Simulation summary

BiPS4 [Ibca], bismuth interstitial, in the growth that favours it most
functional: r2SCAN+rVV10 with HSE06 band edges
remark: further charges may be stable; From another starting structure this defect rearranged the whole cell, so a lower form exists, its energies are upper limits, and its levels may be wrong
defect formation energy E^f for a mid-gap Fermi level: 0.05 eV

Ag5S4Sb [Cmc2_1], antimony on the sulfur site, site 4a at 0 0.48 0.97, in the growth that favours it most
functional: r2SCAN with HSE06 band edges
defect formation energy E^f for a mid-gap Fermi level: 1.38 eV

open-framework Si (Si24) [Cmcm], N on Si's site, site 8f at 0 0.03 0.09, in the growth that favours it most
functional: r2SCAN with HSE06 band edges
defect formation energy E^f for a mid-gap Fermi level: 3.56 eV

As4Cu6S9 [P1], erbium at the copper position, site 1a at 0.85 0.94 0.61, in the growth that favours it most
functional: r2SCAN with HSE06 band edges
remark: further charges may be stable
defect formation energy E^f for a mid-gap Fermi level: 2.28 eV

CsErSe3Zn [Cmcm], zinc-site vacancy, in the growth that favours it most
functional: r2SCAN+rVV10 with HSE06 band edges
defect formation energy E^f for a mid-gap Fermi level: -0.06 eV

Ba2O16Zr7 [R-3], fluorine at the oxygen position, site 18f at 0.01 0.27 0.96, in the growth that favours it most
functional: r2SCAN with HSE06 band edges
remark: further charges may be stable
defect formation energy E^f for a mid-gap Fermi level: -1.26 eV

Bi2O4Sr [C2/m], lead at the bismuth position, site 4i at 0.42 0 0.73, in the growth that favours it most
functional: r2SCAN+rVV10 with HSE06 band edges
defect formation energy E^f for a mid-gap Fermi level: 0.35 eV

KP3Si2 [C2/c], barium at the potassium position, site 8f at 0.17 0.44 0.43, in the growth that favours it most
functional: r2SCAN with HSE06 band edges
remark: further charges may be stable
defect formation energy E^f for a mid-gap Fermi level: -0.43 eV